DFT results

Q: What does HSE give for HgAs2O6 in P-31m?
A: The calculated band gap is 2.64 eV.

Task: estimate the r²SCAN result for SnCdSr in P-62m.
Answer: volume 29.2 Å³/atom